Within r2SCAN+D3(BJ), Mo2 S1 Se7 W2 [P1] is found to have a mean separation ⟨d⟩ between sulfur and its 3 closest neighbors of 2.407 angstrom.